DFT results

formula	symmetry	method	remark	result
rhombohedral nickel dioxide	R-3m, rhombohedral	optPBE-vdW	-	conventional cell volume (hexagonal axes, Z = 3) 93.35 Å³
LaAc3Cr4O12	Pm	r²SCAN+U	-	conventional cell volume 243.2 Å³; number of atoms in the cell 20
RhCu	I41/amd	DFT (PBEsol)	-	conventional cell volume 100.4 Å³; number of atoms in the cell 8
tetragonal silver perrhenate	I4_1cd, tetragonal	PBE0	doubtful: the cell isn't fully relaxed	conventional cell volume (Z = 16) 1762 Å³; volume per atom 18.35 Å³